ZrTi₃Au₄ (P4mm, #99)
functional: r2SCAN meta-GGA
unit cell volume (8 atoms): 141.1 Å³

CdZn₃Se₄ (P3m1, #156)
functional: Stillinger-Weber (force field)
volume of the unit cell: 191.4 Å³
number of formula units Z: 1

RbK₅As₂ (P3m1, #156)
functional: r2SCAN meta-GGA
volume of the conventional unit cell (8 atoms): 305.0 Å³

InAl₂PAs₂ (Imm2, #44)
functional: DFT-LDA
volume of the unit cell (Z = 2): 276.1 Å³
volume per atom: 23.00 Å³

Ni₂Cu₃Ag₃Al₂ (Pm, #6)
functional: DFT (PBEsol)
cell volume V (10 atoms): 135.1 Å³

HfZrAu₂Al₂ (Amm2, #38)
functional: HSE06 hybrid DFT
unit-cell volume: 221.4 Å³
number of formula units Z: 2

TaWMo₂As₄ (P6̄m2, #187)
functional: SevenNet-l3i5 (machine-learned potential)
unit-cell volume (8 atoms): 164.0 Å³

GeSiO₄ (F4̄3m, #216)
functional: SevenNet-0+D3(BJ) (machine-learned potential)
cell volume: 456.2 Å³
number of atoms in the cell: 24

La2AgCuSi2 (P-6m2)
functional: DFT-LDA
cell volume (Z = 1): 127.4 Å³

Ru₃Ag₂Co₇ (P3m1, #156)
functional: SevenNet-0 (machine-learned potential)
unit cell volume: 157.9 Å³
number of atoms in the cell: 12

Ru₂Cu₄Si (Cm, #8)
functional: r2SCAN meta-GGA
conventional cell volume (140 atoms): 1701 Å³

Ag2TeSe3 (P63cm)
functional: r2SCAN+rVV10
unit-cell volume: 285.1 Å³
number of formula units Z: 2
volume per atom: 23.76 Å³

La6Ga2Ge (Immm)
functional: r2SCAN meta-GGA
unit cell volume: 1121 Å³
number of formula units Z: 4

TaZrCu (I4mm, #107)
functional: PET-MAD-S 1.6 (machine-learned potential)
remark: doubtful: it relaxed to a cell whose proportions differ from the given one's by over 8%
volume of the conventional unit cell: 105.3 Å³
number of formula units Z: 2

HfTiB₂ (R3̄m, #166)
functional: DFT (PBE)
cell volume (hexagonal axes): 154.5 Å³
number of formula units Z: 3

Co₄Al₃Fe (P4/mmm, #123)
functional: DFT (PBE)
unit cell volume: 93.36 Å³
number of atoms in the cell: 8
volume per atom: 11.67 Å³